Simulation summary

With r²SCAN, we obtain for BaGd₂Sc₂O₇ (space group P4₂/mnm, #136) (at a temperature of 600 K) an a-axis lattice thermal conductivity of 2.2 W/m·K, a lattice thermal conductivity along the b axis of 2.2 W/m·K and a c-axis lattice thermal conductivity of 2.1 W/m·K.
Calculations on CsGdSiS₄ (space group P2₁2₁2₁, #19) (at a temperature of 600 K) with r²SCAN+rVV10 yield an a-axis lattice thermal conductivity of 0.57 W/m·K, a lattice thermal conductivity along the b axis of 0.81 W/m·K and a c-axis lattice thermal conductivity of 0.32 W/m·K.
With r²SCAN, we obtain for Ba₂Sb₂O₇ (space group Imma, #74) (at a temperature of 600 K) a κL of 1.7 W/m·K, a lattice thermal conductivity κ_pure of isotopically pure material of 1.7 W/m·K, a lattice contribution to the thermal conductivity with 100 nm grains of 1.5 W/m·K, a thermal diffusivity α (lattice only) of 0.65 mm²/s, a volumetric heat capacity at constant volume of 2.62 MJ/(m³ K) and a heat-capacity-weighted mean anharmonic linewidth relative to frequency (%) of 5.7.
With r²SCAN, we obtain for SrYAgSe₂S (space group Cmcm, #63) (at a temperature of 600 K) a κL of 0.79 W/m·K, a lattice thermal conductivity κ_pure of isotopically pure material of 0.79 W/m·K, a lattice contribution to the thermal conductivity with 100 nm grains of 0.69 W/m·K, a thermal diffusivity α (lattice only) of 0.48 mm²/s, a volumetric heat capacity at constant volume of 1.66 MJ/(m³ K) and a heat-capacity-weighted mean anharmonic linewidth relative to frequency (%) of 6.6.
With r²SCAN+rVV10, we obtain for cinnabar-type mercuric oxide (at a temperature of 300 K) a κL of 1.9 W/m·K, a lattice thermal conductivity κ_pure of isotopically pure material of 1.9 W/m·K, a lattice contribution to the thermal conductivity with 100 nm grains of 1.7 W/m·K, a thermal diffusivity α (lattice only) of 0.86 mm²/s, a volumetric heat capacity at constant volume of 2.22 MJ/(m³ K) and a heat-capacity-weighted mean anharmonic linewidth relative to frequency (%) of 2.7.
With r²SCAN, we obtain for six-layer hexagonal barium ruthenate (at a temperature of 600 K) (remark: metallic, and in good metals electrons carry most of the heat; the lattice part leaves out scattering by electrons, so may be too high) a κL of 1.6 W/m·K, a lattice thermal conductivity κ_pure of isotopically pure material of 1.6 W/m·K, a lattice contribution to the thermal conductivity with 100 nm grains of 1.5 W/m·K, a thermal diffusivity α (lattice only) of 0.54 mm²/s, a volumetric heat capacity at constant volume of 2.92 MJ/(m³ K) and a heat-capacity-weighted mean anharmonic linewidth relative to frequency (%) of 7.4.
Calculations on SrEr2S4 (space group Pnma) (at 300 K) with r²SCAN yield a κL of 2.6 W/m·K, a lattice thermal conductivity κ_pure of isotopically pure material of 2.7 W/m·K, a lattice contribution to the thermal conductivity with 100 nm grains of 1.8 W/m·K, a thermal diffusivity α (lattice only) of 1.6 mm²/s, a volumetric heat capacity at constant volume of 1.61 MJ/(m³ K) and a heat-capacity-weighted mean anharmonic linewidth relative to frequency (%) of 2.0.
With r²SCAN, we obtain for double perovskite Sr₂TmRuO₆ (at a temperature of 600 K) a κL of 1.9 W/m·K, a lattice thermal conductivity κ_pure of isotopically pure material of 1.9 W/m·K, a lattice contribution to the thermal conductivity with 100 nm grains of 1.7 W/m·K, a thermal diffusivity α (lattice only) of 0.64 mm²/s, a volumetric heat capacity at constant volume of 2.91 MJ/(m³ K) and a heat-capacity-weighted mean anharmonic linewidth relative to frequency (%) of 6.0.
Calculations on Hf2N2S (space group Immm) (at 300 K) with r²SCAN yield a κL of 16 W/m·K, a lattice thermal conductivity κ_pure of isotopically pure material of 16 W/m·K, a lattice contribution to the thermal conductivity with 100 nm grains of 8.7 W/m·K, a thermal diffusivity α (lattice only) of 8.1 mm²/s, a volumetric heat capacity at constant volume of 1.97 MJ/(m³ K) and a heat-capacity-weighted mean anharmonic linewidth relative to frequency (%) of 1.5.
Calculations on GdYScSbO₇ (space group Imma, #74) (at a temperature of 300 K) with r²SCAN yield an a-axis lattice thermal conductivity of 2.4 W/m·K, a lattice thermal conductivity along the b axis of 2.5 W/m·K and a c-axis lattice thermal conductivity of 2.0 W/m·K.
With r²SCAN, we obtain for zirconia (ZrO₂) (space group Pnma, #62) (at a temperature of 600 K) an a-axis lattice thermal conductivity of 5.2 W/m·K, a lattice thermal conductivity along the b axis of 7.1 W/m·K and a c-axis lattice thermal conductivity of 5.7 W/m·K.
With r²SCAN, we obtain for SrSO3 (space group P21/m) (at 600 K) a κL of 1.4 W/m·K, a lattice thermal conductivity κ_pure of isotopically pure material of 1.4 W/m·K, a lattice contribution to the thermal conductivity with 100 nm grains of 1.3 W/m·K, a thermal diffusivity α (lattice only) of 0.52 mm²/s and a volumetric heat capacity at constant volume of 2.63 MJ/(m³ K).
With r²SCAN, we obtain for LiZnPS4 (space group I-4) (at 300 K) an a-axis lattice thermal conductivity of 4.5 W/m·K, a lattice thermal conductivity along the b axis of 4.5 W/m·K and a c-axis lattice thermal conductivity of 6.0 W/m·K.
With r²SCAN+rVV10, we obtain for ordered In₀.₅Al₀.₅Sb (space group R3m, #160) (at a temperature of 300 K) a κL of 17 W/m·K, a lattice thermal conductivity κ_pure of isotopically pure material of 17 W/m·K, a lattice contribution to the thermal conductivity with 100 nm grains of 7.1 W/m·K, a thermal diffusivity α (lattice only) of 13 mm²/s, a volumetric heat capacity at constant volume of 1.23 MJ/(m³ K) and a heat-capacity-weighted mean anharmonic linewidth relative to frequency (%) of 0.51.
With r²SCAN, we obtain for NaNbO2F2 (space group P21/c) (at 300 K) an a-axis lattice thermal conductivity of 1.3 W/m·K, a lattice thermal conductivity along the b axis of 2.4 W/m·K and a c-axis lattice thermal conductivity of 2.9 W/m·K.
With r²SCAN, we obtain for SrScIrO₆ (space group P312, #149) (at a temperature of 300 K) (remark: metallic, and in good metals electrons carry most of the heat; the lattice part leaves out scattering by electrons, so may be too high) an a-axis lattice thermal conductivity of 3.5 W/m·K, a lattice thermal conductivity along the b axis of 3.5 W/m·K and a c-axis lattice thermal conductivity of 2.3 W/m·K.
Calculations on tetragonal rutile tin dioxide (at a temperature of 600 K) with r²SCAN yield an a-axis lattice thermal conductivity of 17 W/m·K, a lattice thermal conductivity along the b axis of 17 W/m·K and a c-axis lattice thermal conductivity of 26 W/m·K.
With r²SCAN, we obtain for AgCr4SnSe8 (space group F-43m) (at 600 K) (remark: metallic, and in good metals electrons carry most of the heat; the lattice part leaves out scattering by electrons, so may be too high) a κL of 1.8 W/m·K, a lattice thermal conductivity κ_pure of isotopically pure material of 1.8 W/m·K, a lattice contribution to the thermal conductivity with 100 nm grains of 1.3 W/m·K, a thermal diffusivity α (lattice only) of 0.99 mm²/s, a volumetric heat capacity at constant volume of 1.79 MJ/(m³ K) and a heat-capacity-weighted mean anharmonic linewidth relative to frequency (%) of 3.0.
Calculations on NiMnO₂(OH) (space group Cmc2₁, #36) (at a temperature of 600 K) with r²SCAN+U yield a κL of 9.2 W/m·K, a lattice thermal conductivity κ_pure of isotopically pure material of 9.2 W/m·K, a lattice contribution to the thermal conductivity with 100 nm grains of 7.0 W/m·K, a thermal diffusivity α (lattice only) of 2.4 mm²/s, a volumetric heat capacity at constant volume of 3.77 MJ/(m³ K) and a heat-capacity-weighted mean anharmonic linewidth relative to frequency (%) of 3.5.
With r²SCAN+U, we obtain for olivine-type lithium cobalt arsenate (at a temperature of 300 K) an a-axis lattice thermal conductivity of 1.6 W/m·K, a lattice thermal conductivity along the b axis of 2.8 W/m·K and a c-axis lattice thermal conductivity of 2.6 W/m·K.
Calculations on PrAsO4 (space group I41/a) (at 600 K) with r²SCAN yield a κL of 4.2 W/m·K, a lattice thermal conductivity κ_pure of isotopically pure material of 4.2 W/m·K, a lattice contribution to the thermal conductivity with 100 nm grains of 3.3 W/m·K, a thermal diffusivity α (lattice only) of 1.4 mm²/s, a volumetric heat capacity at constant volume of 2.91 MJ/(m³ K) and a heat-capacity-weighted mean anharmonic linewidth relative to frequency (%) of 2.6.
With r²SCAN, we obtain for InSiO₃ (space group P3̄1m, #162) (at a temperature of 300 K) an a-axis lattice thermal conductivity of 29 W/m·K, a lattice thermal conductivity along the b axis of 29 W/m·K and a c-axis lattice thermal conductivity of 19 W/m·K.
Calculations on ordered Mg₀.₅Zn₀.₅Se (space group P3m1, #156) (at a temperature of 300 K) with r²SCAN+rVV10 yield a κL of 14 W/m·K, a lattice thermal conductivity κ_pure of isotopically pure material of 14 W/m·K, a lattice contribution to the thermal conductivity with 100 nm grains of 7.3 W/m·K, a thermal diffusivity α (lattice only) of 8.5 mm²/s, a volumetric heat capacity at constant volume of 1.59 MJ/(m³ K) and a heat-capacity-weighted mean anharmonic linewidth relative to frequency (%) of 0.79.
With r²SCAN+U, we obtain for SrFeRuO6 (space group P312) (at 600 K) an a-axis lattice thermal conductivity of 4.4 W/m·K, a lattice thermal conductivity along the b axis of 4.4 W/m·K and a c-axis lattice thermal conductivity of 2.1 W/m·K.
Calculations on Ca4Al2Si2O11 (space group C2) (at 600 K) with r²SCAN yield a κL of 2.4 W/m·K, a lattice thermal conductivity κ_pure of isotopically pure material of 2.4 W/m·K, a lattice contribution to the thermal conductivity with 100 nm grains of 2.3 W/m·K, a thermal diffusivity α (lattice only) of 0.70 mm²/s, a volumetric heat capacity at constant volume of 3.45 MJ/(m³ K) and a heat-capacity-weighted mean anharmonic linewidth relative to frequency (%) of 6.3.
Calculations on ZnGaAlS₄ (space group I4̄, #82) (at a temperature of 600 K) with r²SCAN yield a κL of 6.0 W/m·K, a lattice thermal conductivity κ_pure of isotopically pure material of 6.1 W/m·K, a lattice contribution to the thermal conductivity with 100 nm grains of 3.3 W/m·K, a thermal diffusivity α (lattice only) of 3.1 mm²/s, a volumetric heat capacity at constant volume of 1.91 MJ/(m³ K) and a heat-capacity-weighted mean anharmonic linewidth relative to frequency (%) of 2.0.
Calculations on cobalt orthogermanate (Co₂GeO₄) (space group R3̄m, #166) (at a temperature of 600 K) with r²SCAN+U yield a κL of 10 W/m·K, a lattice thermal conductivity κ_pure of isotopically pure material of 10 W/m·K, a lattice contribution to the thermal conductivity with 100 nm grains of 6.8 W/m·K, a thermal diffusivity α (lattice only) of 2.8 mm²/s, a volumetric heat capacity at constant volume of 3.71 MJ/(m³ K) and a heat-capacity-weighted mean anharmonic linewidth relative to frequency (%) of 3.1.
Calculations on SiSeS (space group P2₁/c, #14) (at a temperature of 300 K) with r²SCAN+rVV10 yield an a-axis lattice thermal conductivity of 1.3 W/m·K, a lattice thermal conductivity along the b axis of 3.0 W/m·K and a c-axis lattice thermal conductivity of 6.0 W/m·K.
Calculations on ZnP₂S₆ (space group C2/c, #15) (at a temperature of 300 K) with r²SCAN yield a κL of 2.7 W/m·K, a lattice thermal conductivity κ_pure of isotopically pure material of 2.7 W/m·K, a lattice contribution to the thermal conductivity with 100 nm grains of 1.7 W/m·K, a thermal diffusivity α (lattice only) of 1.7 mm²/s, a volumetric heat capacity at constant volume of 1.59 MJ/(m³ K) and a heat-capacity-weighted mean anharmonic linewidth relative to frequency (%) of 2.3.
With r²SCAN+U, we obtain for Ca₂MnTaO₆ (space group P2₁/m, #11) (at a temperature of 300 K) an a-axis lattice thermal conductivity of 4.5 W/m·K, a lattice thermal conductivity along the b axis of 5.6 W/m·K and a c-axis lattice thermal conductivity of 4.2 W/m·K.
With r²SCAN+U, we obtain for CaLaNiFeO₆ (space group Pc, #7) (at a temperature of 300 K) a κL of 3.4 W/m·K, a lattice thermal conductivity κ_pure of isotopically pure material of 3.4 W/m·K, a lattice contribution to the thermal conductivity with 100 nm grains of 2.6 W/m·K, a thermal diffusivity α (lattice only) of 1.1 mm²/s, a volumetric heat capacity at constant volume of 3.04 MJ/(m³ K) and a heat-capacity-weighted mean anharmonic linewidth relative to frequency (%) of 2.8.
Calculations on BaMg₂(AsO₄)₂ (space group R3̄, #148) (at a temperature of 600 K) with r²SCAN yield an a-axis lattice thermal conductivity of 2.3 W/m·K, a lattice thermal conductivity along the b axis of 2.3 W/m·K and a c-axis lattice thermal conductivity of 1.1 W/m·K.